r²SCAN+U run on K2NiF4-type MnSr₂O₄, (100) slab, terminated by MnSr2O4 over MnSr2O4 finished: surface energy γ = 1.4 J/m^2